First-principles data

| Compound | Space group | Method | Remark | Result |
|---|---|---|---|---|
| MgMnO3 | R-3 | HSE | - | unit cell volume (hexagonal axes) 287.4 Å³; number of atoms in the cell 30; volume per atom 9.580 Å³ |
| Ta2CN | Pmm2 | MACE-MPA-0 (machine-learned potential) | - | unit cell volume 44.99 Å³; number of formula units Z 1 |
| nickel phosphorus triselenide | C2/m | rVV10 | not the ground state | unit cell volume (Z = 4) 440.4 Å³ |
| Mg6InAl | Amm2 | r2SCAN+rVV10 | - | unit cell volume 342.9 Å³; number of formula units Z 2 |
| HfZrAuC | R3m | r²SCAN | - | unit cell volume (hexagonal axes) 200.6 Å³; number of atoms in the cell 12 |
| Ti2BC | Amm2 | HSE | - | unit cell volume (8 atoms) 77.38 Å³ |
| BaMgPb | P4/nmm | r²SCAN | - | unit cell volume (Z = 2) 205.1 Å³; volume per atom 34.18 Å³ |
| PbSn5Te6 | C2/m | PET-OMAD-S (machine-learned potential) | - | unit cell volume 753.1 Å³; number of formula units Z 2; volume per atom 31.38 Å³ |
| CaMg2NAs | P4/mmm | GGA-PBEsol | - | unit cell volume 84.63 Å³; number of formula units Z 1 |
| NaLiTlMgSbSe4 | P63mc | r2SCAN+rVV10 | - | unit cell volume (18 atoms) 449.3 Å³; volume per atom 24.96 Å³ |
| Sc2TiS4 | Fd-3m | r²SCAN | - | unit cell volume (Z = 8) 1217 Å³ |
| Ba2Pd6AgB | R-3m | r²SCAN | - | unit cell volume (hexagonal axes, Z = 3) 604.8 Å³ |
| ZrTiNi2Si2 | Amm2 | SevenNet-l3i5 (machine-learned potential) | doubtful: it relaxed to a cell whose proportions differ from the given one's by over 8% | unit cell volume 175.8 Å³; number of formula units Z 2 |
| MgDyAlPb2 | P3m1 | GGA-PBEsol | - | unit cell volume (5 atoms) 135.5 Å³ |
| Mg5Ir6Al | Immm | r²SCAN | - | unit cell volume 347.6 Å³; number of atoms in the cell 24 |
| Mg3BN3 | P63/mmc | HSE | - | unit cell volume 173.0 Å³; number of formula units Z 2 |
| K2AuI | P21/m | r2SCAN+rVV10 | - | unit cell volume 291.3 Å³; number of atoms in the cell 8 |
| delafossite AgTaN2 | R-3m | MACE-MPA-0 (machine-learned potential) | - | unit cell volume (hexagonal axes, Z = 3) 166.0 Å³ |
| IrPd8 | I4/mmm | r²SCAN | - | unit cell volume 266.5 Å³; number of formula units Z 2 |
| ScHfPd6 | Fm-3m | r²SCAN | - | unit cell volume (32 atoms) 502.4 Å³ |
| Mn2Fe2PtNi3 | C2/m | r²SCAN | - | unit cell volume (16 atoms) 197.6 Å³; volume per atom 12.35 Å³ |
| RbInI4O12 | C2 | MACE-MPA-0 (machine-learned potential) | - | unit cell volume (Z = 2) 694.7 Å³; volume per atom 19.30 Å³ |
| marcasite-type iron diphosphide | - | r²SCAN | - | unit cell volume (6 atoms) 75.48 Å³; volume per atom 12.58 Å³ |
| RbTlS | I-4m2 | GGA-PBE | - | unit cell volume 1020 Å³; number of formula units Z 8 |
| TiNbAl | P63/mmc | rev-vdW-DF2 | - | unit cell volume (6 atoms) 100.4 Å³ |
| Zn2P2Se6 | R-3 | r2SCAN+rVV10 | - | unit cell volume (hexagonal axes) 683.1 Å³; number of formula units Z 3 |
| NdCr2Si2 | I4/mmm | r²SCAN | - | unit cell volume (Z = 2) 179.5 Å³ |
| PtCo2Pd | P3m1 | EAM (force field) | - | unit cell volume 52.27 Å³; number of atoms in the cell 4 |
| LaBiSc2O6 | P-3m1 | GGA-PBE | - | unit cell volume 151.4 Å³; number of atoms in the cell 10 |
| Sc6Pd3Li2Ag | Immm | r2SCAN+D3(BJ)-ATM | - | unit cell volume 440.0 Å³; number of formula units Z 2; volume per atom 18.34 Å³ |
| ZnCr2Se4 | Fd-3m | vdW-DF2 | - | unit cell volume (56 atoms) 1295 Å³; volume per atom 23.12 Å³ |
| KTcO(PO4) | Cm | r²SCAN | - | unit cell volume 480.3 Å³; number of formula units Z 4; volume per atom 15.01 Å³ |